First-principles data

crystal  symmetry  case  theory  remark  result
Ag$_{3}$PS$_{4}$ (silver orthothiophosphate)  I-42m  -  BEEF-vdW  doubtful  hole mass (harmonic mean over directions) 0.837 m_e
PbAcTaO$_{6}$  P-31c  -  DFT (r2SCAN)  -  energy above hull 71 meV/atom; cohesive energy 6.09 eV/atom; density 8.42 g/cm³; formation energy with spin-orbit coupling -2.574 eV/atom
chalcopyrite InGaSb$_{2}$  -  n-type carriers  HSE06 with spin–orbit coupling  -  highest power factor over relaxation time (with a coefficient of at least 100 microvolt per K, 300 K) 0.60 ×10¹⁰ W/(m K² s)
Sc$_{2}$CoAg  P4/mmm  -  DFT (r2SCAN)  -  field gradient Vzz (Sc) 0.15 ×10²¹ V/m²; field gradient's asymmetry (Sc) 0.00; quadrupole coupling size (Sc) 0.790 MHz; highest NQR line (Sc) 0.169 MHz; field gradient Vzz (Co) 1.01 ×10²¹ V/m²; field gradient's asymmetry (Co) 0.00
Zn4TeSe3  P-43m  -  DFT (r2SCAN)  -  electron-phonon coupling λ with 0.1 holes per atom in r2SCAN 0.26; logarithmic mean energy of the phonons that couple with 0.1 holes per atom in r2SCAN 10.1 meV; superconducting temperature by anisotropic theory with 0.1 holes per atom in r2SCAN 0.0 K; superconducting temperature with 0.1 holes per atom in r2SCAN 0.0 K
TcRu$_{2}$  Cmcm  -  DFT (r2SCAN)  -  bulk modulus 337 GPa
Pd$_{6}$Ga$_{2}$As  P-62m  -  DFT (r2SCAN)  -  electrons per atom (filled shells, Pd 4d) 9.3; band centre from the Fermi level (filled shells, Pd 4d) -2.93 eV; electrons per atom (filled shells, Ga 4s) 1.2; band centre from the Fermi level (filled shells, Ga 4s) -6.90 eV; electrons per atom (filled shells, Ga 4p) 2.1; band centre from the Fermi level (filled shells, Ga 4p) -3.45 eV
Ti3NbPd2  P4/mmm  -  DFT (r2SCAN)  -  electrons per atom (filled shells, Ti 3d) 2.8; band centre from the Fermi level (filled shells, Ti 3d) -1.73 eV; electrons per atom (filled shells, Nb 4d) 4.5; band centre from the Fermi level (filled shells, Nb 4d) -1.56 eV; electrons per atom (filled shells, Pd 4d) 9.2; band centre from the Fermi level (filled shells, Pd 4d) -4.06 eV
MnMoF$_{6}$  R-3  -  MVS  -  net moment 0.88 μB per atom
HfTa$_{5}$N$_{6}$  P-6m2  -  HISS  -  volume 10.5 Å³ per atom
HfTi$_{2}$Ni$_{4}$As$_{4}$  Pm  -  r2SCAN with spin–orbit coupling  The undoped crystal's own electrons and holes change the coefficient by 10 μV/K or more up to 10²⁰ per cm³ at 300 K, up to 10²¹ at 600 K and up to 10²¹ at 900 K, and the second set's often at heavier doping and lower temperature too. Those values, of which some even have their sign reversed, hang on the overlap, and on giving electrons and holes the same relaxation time. r2SCAN can close a real gap. HSE06 gives these bands no gap  undoped Seebeck coefficient (best conducting, 300 K) 30 μV/K; undoped Seebeck coefficient (best conducting, 600 K) 44 μV/K; undoped Seebeck coefficient (best conducting, 900 K) 44 μV/K; undoped Seebeck coefficient (second, 300 K) -45 μV/K; undoped Seebeck coefficient (second, 600 K) -68 μV/K; undoped Seebeck coefficient (second, 900 K) -69 μV/K
BaMgAg$_{2}$Si  I-4m2  -  PET-MAD-S 1.6 (machine-learned potential)  -  lowest optical phonon at the zone centre (negative if imaginary) 64.96 cm⁻¹
SrCe$_{5}$Ni$_{3}$  R-3m  -  DFT (r2SCAN)  -  net moment 0.00 μB per atom
Mg$_{8}$Rh$_{2}$In  C2/m  -  DFT (r2SCAN)  -  interband ε2 (3 eV) 7.7; interband ε2 (5 eV) 2.7
HgBeSe$_{2}$  I-42d  carriers: electrons  PBEsol, with the gap widened to HSE06's  -  electronic permittivity with the gap widened to HSE06's 7.5; static permittivity with the gap widened to HSE06's 14.1
bilayer ZrNbS4  -  -  r2SCAN+rVV10  -  normal stiffness 71.0 GPa/nm; shear stiffness 21.0 GPa/nm; gap between the layers' outermost nuclei 2.905 Å
rutile tin(IV) oxide  -  nitrogen in an interstitial position ($\mathrm{N_{i}}$)  the study of a defect in DD-RSH-CAM (with r2SCAN's lattice and size correction)  -  defect's donor level by DD-RSH-CAM, below the conduction-band bottom 1.10 eV; defect's acceptor level by DD-RSH-CAM, above the valence-band top 3.88 eV; defect's deepest level by DD-RSH-CAM, from the nearer band edge 1.89 eV
ErAgTe$_{2}$  P-42$_{1}$m  -  r2SCAN+rVV10  -  mean Bader charge (Ag) 0.12 e; mean Bader charge (Er) 1.79 e; mean Bader charge (Te) -0.95 e
BaCa$_{2}$CuF$_{8}$  P-1  -  DFT (r2SCAN)  -  shear modulus 24.7 GPa; Young's modulus 65.3 GPa; Poisson ratio 0.32; density 4.01 g/cm³; hydrostatic bulk modulus 55.2 GPa; universal anisotropy index 2.1
monoclinic hafnium(IV) oxide  -  lanthanum–copper defect pair ($\mathrm{La_{Hf}}$–$\mathrm{Cu_{i}}$)  DFT (r2SCAN)  -  binding energy (positive if they attract) (La_Hf(0) + Cu_i(+2) → La_Hf–Cu_i(+2)) 1.08 eV; binding energy (positive if they attract) (La_Hf(-1) + Cu_i(+2) → La_Hf–Cu_i(+1)) 0.61 eV; binding energy (positive if they attract) (La_Hf(-1) + Cu_i(+1) → La_Hf–Cu_i(0)) 0.41 eV; binding energy (positive if they attract) (La_Hf(-1) + Cu_i(-1) → La_Hf–Cu_i(-2)) 0.12 eV
Fe3Pt4Ag  P4/mmm  -  DFT (r2SCAN)  -  bulk modulus 199 GPa
Sr$_{2}$CuF$_{6}$  Pba2  -  DFT (r2SCAN)  -  gap slope with pressure -35.4 meV/GPa; computed gap slope with log volume 2.42 eV; computed least direct gap slope with log volume 2.42 eV; log moment slope with log volume 0.06; hydrostatic bulk modulus 68.4 GPa
Sc$_{3}$MgO(2 2 1)  Pm-3m  -  DFT (r2SCAN)  -  surface energy 1.40 J/m²
WSe$_{2}$ (tungsten(IV) selenide)  P-6m2  n-type carriers  r2SCAN with spin–orbit coupling  The undoped crystal's own electrons and holes change the coefficient by 10 μV/K or more up to 10¹⁸ per cm³ at 900 K, and the second set's often at heavier doping and lower temperature too. Those values hang on the gap, and on giving electrons and holes the same relaxation time. r2SCAN usually makes a gap too narrow. HSE06 gives these bands a gap of 1.42 eV  highest power factor over relaxation time (with a coefficient of at least 100 microvolt per K, 300 K) 15 ×10¹⁰ W/(m K² s)